Simulation summary

formula; symmetry; method; remark; result
calcium magnesium palladium silicide Ca2MgPd13Si2; P4/mmm, No. 123; r2SCAN; -; unit cell volume (18 atoms) 288.9 Å³
ordered In0.25Al0.75Sb0.25As0.75; P3m1, No. 156; PBEsol; -; conventional cell volume (8 atoms) 205.6 Å³
In2Ir2PdTi3Zn; Amm2, No. 38; MS-PBEl; -; "unit-cell volume 294.5 Å³; number of atoms in the cell 18"
intermetallic Hf2Sc4CuAu; Pmmm, No. 47; PET-OMat-S (machine-learned potential); -; "unit cell volume (Z = 1) 166.6 Å³; volume per atom 20.82 Å³"
CsCdBiBr6; P312; TM; -; "unit cell volume (9 atoms) 368.3 Å³; volume per atom 40.93 Å³"
AlBN2; P-6m2; BEEF-vdW; doubtful: it relaxed to a cell whose proportions differ from the given one's by over 8%; "volume of the unit cell 55.60 Å³; number of formula units Z 1"
N2PSr8; C2/m, No. 12; r²SCAN+rVV10; -; "cell volume 930.4 Å³; number of atoms in the cell 22"
NaAu4Ga4; I422; r2SCAN; -; "cell volume V 374.0 Å³; number of atoms in the cell 18"